Computed values

compound & space group & method & result \\
\hline
K$_2$UTiTe$_4$ & P2/m & r2SCAN+rVV10 & valence-band effective DOS at 300 K 7.6e+19 cm^-3; energy separation to the next valence band of the same spin 0.10 eV; E$_{VBM}$ − E$_{VBM}$(opposite spin) 0.85 eV \\
KNaPuBr6 & P-31c & r2SCAN+rVV10 & valence-band effective DOS at 300 K 1.2e+20 cm^-3; energy separation to the next valence band of the same spin 0.00 eV; E$_{VBM}$ − E$_{VBM}$(opposite spin) 0.39 eV \\
Li3NiCo2O6 & C2/m & r2SCAN+U & valence-band effective DOS at 300 K 1.6e+20 cm^-3; energy separation to the next valence band of the same spin 0.35 eV; E$_{VBM}$ − E$_{VBM}$(opposite spin) 0.28 eV \\
BaGd2Cl8 & C2/m & r2SCAN+rVV10 & valence-band effective DOS at 300 K 2.2e+20 cm^-3; energy separation to the next valence band of the same spin 0.09 eV; E$_{VBM}$ − E$_{VBM}$(opposite spin) 0.03 eV \\
U$_2$PuO$_6$ & Immm & r2SCAN+U & valence-band effective DOS at 300 K 4e+20 cm^-3; energy separation to the next valence band of the same spin 0.02 eV; E$_{VBM}$ − E$_{VBM}$(opposite spin) 2.56 eV \\
TlCuRhCl$_6$ & C2 & r2SCAN+rVV10 & valence-band effective DOS at 300 K 1e+20 cm^-3; energy separation to the next valence band of the same spin 0.21 eV; E$_{VBM}$ − E$_{VBM}$(opposite spin) 0.18 eV \\
O3-type NaCrS$_2$ & - & DFT (r2SCAN) & valence-band effective DOS at 300 K 7.5e+20 cm^-3; energy separation to the next valence band of the same spin 0.00 eV; E$_{VBM}$ − E$_{VBM}$(opposite spin) 0.11 eV \\
NiTe$_4$O$_{12}$ & P1 & r2SCAN+U & valence-band effective DOS at 300 K 6.5e+19 cm^-3; energy separation to the next valence band of the same spin 1.05 eV; E$_{VBM}$ − E$_{VBM}$(opposite spin) 0.01 eV \\
NiCr3(OH)6Cl2 & R-3m & r2SCAN+U & valence-band effective DOS at 300 K 2.2e+21 cm^-3; energy separation to the next valence band of the same spin 0.00 eV; E$_{VBM}$ − E$_{VBM}$(opposite spin) 2.25 eV \\
Sr$_4$CuMn$_2$O$_9$ & P1 & r2SCAN+U & valence-band effective DOS at 300 K 4.9e+20 cm^-3; energy separation to the next valence band of the same spin 0.01 eV; E$_{VBM}$ − E$_{VBM}$(opposite spin) 0.64 eV \\
MgNi$_4$O$_5$(O$_2$)$_2$ & P2/c & r2SCAN+U & valence-band effective DOS at 300 K 3.9e+19 cm^-3; energy separation to the next valence band of the same spin 0.23 eV; E$_{VBM}$ − E$_{VBM}$(opposite spin) 0.92 eV \\
Na$_3$UPu$_2$S$_6$ & C2/m & DFT (r2SCAN) & valence-band effective DOS at 300 K 4.2e+20 cm^-3; energy separation to the next valence band of the same spin 0.01 eV; E$_{VBM}$ − E$_{VBM}$(opposite spin) 2.51 eV \\
KPbVBr$_6$ & P$\bar{3}$1c & r2SCAN+U+rVV10 & valence-band effective DOS at 300 K 3.8e+20 cm^-3; energy separation to the next valence band of the same spin 0.00 eV; E$_{VBM}$ − E$_{VBM}$(opposite spin) 0.38 eV \\
K$_3$GdAs$_2$S$_8$ & C2/c & r2SCAN+rVV10 & valence-band effective DOS at 300 K 3.6e+19 cm^-3; energy separation to the next valence band of the same spin 0.13 eV; E$_{VBM}$ − E$_{VBM}$(opposite spin) 0.02 eV \\
Sr$_2$Co$_2$O$_5$ & P1 & r2SCAN+U & valence-band effective DOS at 300 K 1.2e+20 cm^-3; energy separation to the next valence band of the same spin 0.17 eV; E$_{VBM}$ − E$_{VBM}$(opposite spin) 0.14 eV \\
BaV13O18 & P1 & r2SCAN+U & valence-band effective DOS at 300 K 7.6e+20 cm^-3; energy separation to the next valence band of the same spin 0.01 eV; E$_{VBM}$ − E$_{VBM}$(opposite spin) 0.18 eV \\
WP5O15 & P21/m & r2SCAN+U+rVV10 & valence-band effective DOS at 300 K 1.4e+21 cm^-3; energy separation to the next valence band of the same spin 0.00 eV \\
pyroxmangite (MnSiO$_3$) & - & r2SCAN+U & valence-band effective DOS at 300 K 3.1e+20 cm^-3; energy separation to the next valence band of the same spin 0.04 eV; E$_{VBM}$ − E$_{VBM}$(opposite spin) 0.02 eV \\
BaCuTiSe$_3$ & Cmcm & DFT (r2SCAN) & valence-band effective DOS at 300 K 2.2e+20 cm^-3; energy separation to the next valence band of the same spin 0.00 eV; E$_{VBM}$ − E$_{VBM}$(opposite spin) 0.28 eV \\
Fe$_3$O$_2$F$_4$ & Cmmm & r2SCAN+U & valence-band effective DOS at 300 K 1e+21 cm^-3; energy separation to the next valence band of the same spin 0.00 eV; E$_{VBM}$ − E$_{VBM}$(opposite spin) 0.11 eV \\
Tl$_2$VI$_4$Br$_2$ & C2/m & r2SCAN+U+rVV10 & valence-band effective DOS at 300 K 6.5e+19 cm^-3; energy separation to the next valence band of the same spin 0.12 eV; E$_{VBM}$ − E$_{VBM}$(opposite spin) 0.04 eV \\
BaHgNiF6 & P-31c & r2SCAN+U & valence-band effective DOS at 300 K 4.3e+21 cm^-3; energy separation to the next valence band of the same spin 0.00 eV; E$_{VBM}$ − E$_{VBM}$(opposite spin) 0.07 eV \\
MnInAlF$_6$ & P312 & r2SCAN+U & valence-band effective DOS at 300 K 6.3e+19 cm^-3; energy separation to the next valence band of the same spin 0.50 eV; E$_{VBM}$ − E$_{VBM}$(opposite spin) 0.26 eV \\
CaCu3Ga2Sb2O12 & Pn-3 & DFT (r2SCAN) & valence-band effective DOS at 300 K 2e+21 cm^-3; energy separation to the next valence band of the same spin 0.00 eV; E$_{VBM}$ − E$_{VBM}$(opposite spin) 0.30 eV \\
Ca3PuN4 & C2/m, no. 12 & DFT (r2SCAN) & valence-band effective DOS at 300 K 1.5e+20 cm^-3; energy separation to the next valence band of the same spin 0.02 eV; E$_{VBM}$ − E$_{VBM}$(opposite spin) 0.59 eV \\
CuMgMn$_3$O$_8$ & C2/m & r2SCAN+U & valence-band effective DOS at 300 K 9.3e+19 cm^-3; energy separation to the next valence band of the same spin 1.05 eV; E$_{VBM}$ − E$_{VBM}$(opposite spin) 0.39 eV \\
YPuI$_6$ & C2 & r2SCAN+rVV10 & valence-band effective DOS at 300 K 2.2e+21 cm^-3; energy separation to the next valence band of the same spin 0.09 eV; E$_{VBM}$ − E$_{VBM}$(opposite spin) 0.75 eV \\
PuBr3F & P1 & r2SCAN+rVV10 & valence-band effective DOS at 300 K 2.1e+20 cm^-3; energy separation to the next valence band of the same spin 0.05 eV; E$_{VBM}$ − E$_{VBM}$(opposite spin) 0.14 eV \\
Na$_2$Tl$_2$CoF$_6$ & C2/m & r2SCAN+U & valence-band effective DOS at 300 K 6.4e+19 cm^-3; energy separation to the next valence band of the same spin 0.08 eV; E$_{VBM}$ − E$_{VBM}$(opposite spin) 0.40 eV \\
LiNpCl$_6$ & R$\bar{3}$ & r2SCAN+rVV10 & valence-band effective DOS at 300 K 7.3e+20 cm^-3; energy separation to the next valence band of the same spin 0.23 eV; E$_{VBM}$ − E$_{VBM}$(opposite spin) 0.86 eV \\
Tl$_3$U$_2$NpSe$_6$ & C2/m & r2SCAN+rVV10 & valence-band effective DOS at 300 K 9.3e+19 cm^-3; energy separation to the next valence band of the same spin 0.00 eV; E$_{VBM}$ − E$_{VBM}$(opposite spin) 1.38 eV \\
CsGaCrF$_6$ & Imma & r2SCAN+U & valence-band effective DOS at 300 K 3.8e+20 cm^-3; energy separation to the next valence band of the same spin 0.02 eV \\